Compound; Symmetry; System; Method; Remark; Result
BiF5; I4/m, No. 87; -; r2SCAN+rVV10; -; bulk modulus K 31 GPa
CsFeI3; C2/c, No. 15; -; r2SCAN+U+rVV10 shifted to the HSE06 gap; -; "zero-frequency electronic refractive index 2.01; electronic dielectric constant 4.06; n at 589 nm 2.09; zero-frequency electronic birefringence Δn(0) 0.046; birefringence at 589 nm 0.061; ν_d 18"
Fe2Ga2Te5; C2, No. 5; -; r2SCAN+rVV10; -; "largest atom-resolved magnetic moment 3.19 μ_B; saturation magnetization 0.00 T; lowest energy among non-FM spin configurations, referenced to FM -124 meV per magnetic atom"
Y6Mg23Te; Fm-3m; -; r2SCAN meta-GGA; -; D(E_F) with spin-orbit interaction 0.60 per eV per atom
Li2SrHgF8; P-1, No. 2; -; r2SCAN meta-GGA; -; "electron DOS mass m_de 18 m_e; N_C (300 K) 2e+21 cm^-3; spacing of the two lowest CBs 4.90 eV; effective mass of holes 7.8 m_e; density-of-states mass m_d* for holes 15 m_e; valence band effective density of states N_v at 300 K 1.5e+21 cm^-3"
La2Mg5; Ibam, No. 72; -; r2SCAN meta-GGA; -; "ε_2^inter(0.5 eV) 79; ε_2^inter(0.75 eV) 51; ε_2^inter(1 eV) 31; ε_2^inter(1.25 eV) 24; ε_2^inter(1.5 eV) 25; ε_2^inter(2 eV) 20"
BiB2O4F; P32; F on O's site, site 3a at 0.15 0.59 0.31, in the growth that favours it most; r2SCAN with HSE06 band edges; further charges may be stable; defect formation energy at mid-gap 0.16 eV
ZnN2H4Te; P21, No. 4; -; BSE on r2SCAN; -; "linear dichroism in N K-edge XAS 6.10 Mb; BSE core-exciton binding energy of the first N K-edge peak 1.0 eV"
chalcopyrite ZnSnP2; I-42d; -; DFT (PBEsol); -; mean atomic volume 22.3 Å³ per atom
TmCrTeO6; P-31c, No. 163; at 600 kelvin; r2SCAN+U; -; "κ_L 6.2 W/mK; lattice thermal conductivity κ_l in the absence of isotopic disorder 6.2 W/mK; phonon thermal conductivity κ_ph in grains of size 100 nm 4.5 W/mK; lattice thermal diffusivity 1.9 mm²/s; constant-volume volumetric heat capacity ρc_v 3.17 MJ/(m³ K); C_v-weighted anharmonic phonon linewidth as % of frequency 1.7"
In3Al2P2As3; R3m, No. 160; -; r2SCAN meta-GGA; -; minimum optical phonon frequency ω_min at the Γ point (imaginary modes negative) 37.26 cm⁻¹
Pb2CdSnSe4; R3m; -; PET-MAD-S 1.6 (machine-learned potential); -; formation energy -0.60 eV/atom
Ca2ZrO3; Pm, No. 6; -; r2SCAN meta-GGA; -; mean atomic volume 14.2 Å³ per atom
KMgBiBr6; P312, No. 149; -; DFT-LDA; -; "directionally averaged hole effective mass (harmonic mean) 3.142 m_e; arithmetic mean of the Voigt and Reuss shear moduli 6.56 GPa; Young's modulus (Voigt–Reuss–Hill average) 17.66 GPa; second-order elastic constant C11 37.03 GPa; second-order elastic constant C12 22.21 GPa"
Y3Ag; P4/mmm; -; MACE-MPA-0 (machine-learned potential); -; mean atomic volume 28.7 Å³ per atom
Ag(111) on a LiF(110) (rock salt structure) substrate; -; -; r2SCAN+rVV10; this method failed a lab check: a work of adhesion's change between two substrates; "interfacial cleavage energy 0.47 J m-2; work of adhesion (limited to the metal's work of cohesion) 0.47 J m-2; equilibrium wetting angle θ_eq 128 degrees"
Sr2Pd3GaSi4; P-4m2, No. 115; -; r2SCAN meta-GGA; -; "G 42.7 GPa; Young's modulus E 112 GPa; Poisson's coefficient ν 0.31; ρ 6.03 g/cm³; K 97.8 GPa; elastic anisotropy index Aᵁ 0.32"
C16H18ClNO3; P-1, No. 2; -; r2SCAN+SOC; -; r2SCAN+SOC band gap 1.37 eV
AgAlO2; P63/mmc; +1.2% shear strain between [11-20] and [1-100]; HSE06 hybrid DFT; -; "mean nearest-neighbour distance 1.960 Å; minimum first-shell coordination distance d_min of Al 1.913 Å; longest Al bond length in the first coordination shell 1.929 Å"
Na2Si2S5; Cmcm, No. 63; -; r2SCAN meta-GGA; -; "maximum phonon frequency 631 cm⁻¹; phonon band centre 250 cm⁻¹; Θ_D from the first moment of the phonon DOS 479 K; width of the largest phonon bandgap 99 cm⁻¹; phonon zero-point energy E_ZP 46.4 meV/atom; c_v at 298 K 0.733 J/(g K)"
ScTi2Nb; P4/mmm; -; r2SCAN meta-GGA; -; "optical absorption per unit volume of a small spherical particle in water between 400 and 700 nm 15 μm²/μm³; optical absorption per unit volume of a small spherical particle in water between 700 and 1350 nm 5.5 μm²/μm³"
BaMgFeF7; P21/c, No. 14; -; HSE06 hybrid DFT; -; "size of the largest magnetic moment inside any iron atomic sphere 4.08 μ_B; size of the largest magnetic moment inside any fluorine atomic sphere 0.12 μ_B"
ZnFeOF3; P21/m; -; r2SCAN+U; -; "G 28 GPa; Young's modulus E 70 GPa"
K2PbUO6; Fm-3m, No. 225; -; r2SCAN meta-GGA; -; formation energy -2.30 eV/atom
C5H3Br2N; Pnma, No. 62; -; r2SCAN+rVV10; -; "average C Bader charge 0.22 e; average H Bader charge 0.12 e; average N Bader charge -1.30 e; average Br Bader charge -0.08 e"
Nb4WMn5; P4/mmm; -; r2SCAN meta-GGA; -; "average Nb Bader charge 0.76 e; average W Bader charge 0.03 e; average Mn Bader charge -0.61 e"
Sc2Co; I4/mcm, No. 140; (312) face; r2SCAN meta-GGA; -; specific surface energy 1.26 J m-2
Co3(AsO4)2; P21/c, No. 14; -; r2SCAN+U; -; calculated smallest direct gap 2.72 eV
Co3Si7; Im-3m; Ge substituting for Si (4-fold site), 1 in 28; DFT (PBEsol); -; substitutional energy 0.40 eV
Mg5SeS4; I4/mmm, No. 139; at 600 kelvin; r2SCAN meta-GGA; -; "frequency ω at which the normalized cumulative κ_L of 100 nm grains reaches 50% 109 cm⁻¹; frequency ω at which the normalized cumulative κ_L of 100 nm grains reaches 90% 234 cm⁻¹"
La2Pd3PtSb4; P-4m2, No. 115; -; r2SCAN meta-GGA; -; "CIELAB lightness 76; color coordinate a* -2; CIELAB b* 4; colour coordinate C* (CIELAB) 4"
BiNbO4; Cmc21, No. 36; -; r2SCAN+D3(BJ); -; directionally averaged hole effective mass (harmonic mean) 1.502 m_e